DFT results

Task: estimate the PET-OMAD-S+D3(BJ) (machine-learned potential) result for a 2D sheet of hexagonal ZrSe₂ [P6₃mc] (2 layers).
Answer: cleaving energy 0.74 J/m²

Q: What does r2SCAN with HSE06 band edges give for the HfO₂/Mo₃W interface (remark: a learned potential made the glass; doubtful)?
A: The Schottky barrier height for holes is 3.997 eV.